Calculated properties

Ru21B6Sn2 [Fm-3m, #225] by PBEsol → calculated band gap 0.00 eV
PtNbZr2 [Ama2, #40] by r²SCAN → calculated band gap 0.00 eV